Computed values

crystal & symmetry & theory & density [g/cm³] & energy above competing phases [meV/atom] & cohesive energy [eV/atom] \\
\hline
Ba$_2$CuReO$_6$ & No. 44 & DFT-r2SCAN & 7.49 & 26 & 5.51 \\